DFT results

MACE-MPA-0 (machine-learned potential) predicts that Pb3SrTa2S9 [P-3m1] has a unit cell volume of 421.3 Å³, a number of formula units Z of 1 and a volume per atom of 28.09 Å³.

DFT-r2SCAN predicts that Li2PtP [P3m1] has a conventional cell volume (Z = 3) of 175.4 Å³.

r²SCAN+U gives orthorhombic Al2FeLi3O6 [Pna2_1] a unit cell volume of 499.2 Å³ and a number of atoms in the cell of 48.

PET-OMat-S (machine-learned potential) predicts that tetragonal InAlLi2Te4 [I-4] has a cell volume of 518.0 Å³ and a number of atoms in the cell of 16.

DFT-r2SCAN gives hexagonal ZnPdLu [P-62m] a conventional cell volume of 166.9 Å³ and a number of atoms in the cell of 9.

PET-OMat-S (machine-learned potential) predicts that Hf3ZrCo4Zn4 [Cm] has a unit cell volume of 364.8 Å³, a number of formula units Z of 2 and a volume per atom of 15.20 Å³.

DFT-r2SCAN predicts that tetragonal Ni2RuSi3 [P-4m2] has a unit-cell volume of 79.70 Å³ and a number of atoms in the cell of 6.

DFT-r2SCAN gives chalcopyrite cadmium germanium diarsenide a cell volume (16 atoms) of 404.1 Å³.

DFT-PBEsol gives Cu5Co4Ni [P4/mmm] a volume of the unit cell (10 atoms) of 108.8 Å³ and a volume per atom of 10.88 Å³.

r²SCAN+rVV10 gives CuAu-ordered InAlAs2 [P-4m2] a unit cell volume (4 atoms) of 100.9 Å³.

DFT-PBEsol gives hexagonal VN (vanadium mononitride) [P6_3/mmc] a cell volume V of 33.40 Å³ and a number of formula units Z of 2.

DFT-PBEsol gives rhombohedral Al3B2As4Sb [R3m] a cell volume (hexagonal axes, Z = 3) of 603.2 Å³.

DFT-PBEsol gives luberoite (Pt5Se4) a unit cell volume of 331.0 Å³ and a number of formula units Z of 2.

PET-OMAD-S (machine-learned potential) predicts that tetragonal ZnCd2Mg3Te6 [P-4m2] has a volume of the unit cell of 392.6 Å³ and a number of atoms in the cell of 12.

r²SCAN+rVV10 gives trigonal Pt3ZrSe5Te3 [P3m1] a volume of the conventional unit cell of 283.5 Å³ and a number of formula units Z of 1.

DFT-HSE06 gives monoclinic KRbI2O6 [Pm] a volume of the unit cell of 185.0 Å³ and a number of atoms in the cell of 10.

r²SCAN+rVV10 predicts that orthorhombic SnBiLaO6 [Pna2_1] has a cell volume of 500.0 Å³ and a number of formula units Z of 4.

DFT-r2SCAN gives Ni3Sb [P63/mmc] a volume of the conventional unit cell of 100.5 Å³, a number of atoms in the cell of 8 and a volume per atom of 12.56 Å³.

DFT-PBEsol predicts that Pb2Cd2S3Se [R3m] has a conventional cell volume (hexagonal axes, 24 atoms) of 557.2 Å³.

DFT-r2SCAN gives trigonal IrRh [P-3m1] a unit cell volume (4 atoms) of 56.07 Å³.

PET-OMat-S (machine-learned potential) gives cubic CdMn [Pm-3m] a volume of the unit cell of 36.15 Å³ and a number of atoms in the cell of 2.

DFT-PBEsol gives tetragonal Sn2Pd [I4/mcm] a conventional cell volume of 247.1 Å³ and a number of atoms in the cell of 12.

DFT (LDA) gives orthorhombic PbLu [Cmcm] a unit cell volume of 207.2 Å³ and a number of formula units Z of 4.

r²SCAN+rVV10 predicts that trigonal WOSe [P312] has a unit cell volume (72 atoms) of 1158 Å³ and a volume per atom of 16.08 Å³.

DFT-r2SCAN predicts that orthorhombic VB (vanadium monoboride) [Pnma] has a unit cell volume of 72.00 Å³ and a number of formula units Z of 4.

DFT-r2SCAN predicts that cubic Ni5Ti [F-43m] has a volume of the conventional unit cell of 273.8 Å³ and a number of formula units Z of 4.

DFT-r2SCAN predicts that Ca3Al2Ge2 [Immm] has a conventional cell volume (14 atoms) of 346.6 Å³.

DFT-PBE gives rhombohedral Fe4O3Br6 [R3m] a volume of the conventional unit cell (hexagonal axes) of 1547 Å³, a number of atoms in the cell of 39 and a volume per atom of 39.66 Å³.

DFT-r2SCAN predicts that orthorhombic GaZn2CuS4 [Pmn2_1] has a unit cell volume (16 atoms) of 305.6 Å³.

DFT-PBEsol gives defect chalcopyrite In2HgTe4 a cell volume V (Z = 2) of 482.2 Å³ and a volume per atom of 34.44 Å³.

DFT-PBEsol predicts that hexagonal SnCuNb [P6_3/mmc] has a volume of the conventional unit cell of 99.64 Å³, a number of atoms in the cell of 6 and a volume per atom of 16.61 Å³.

LAK predicts that CuAu-I ordered In0.5Ga0.5As has a cell volume V of 107.1 Å³, a number of atoms in the cell of 4 and a volume per atom of 26.78 Å³.